Simulation summary

C15 TaCo2 [Fd-3m] was studied in vdW-DF-cx, where its cell volume equals 294.2 Å³ and its number of formula units Z equals 8. Within r2SCAN+D3(BJ), FrYO₂ [P6₃/mmc] is found to have a unit cell volume of 152.3 Å³, a number of atoms in the cell of 8 and a volume per atom of 19.04 Å³.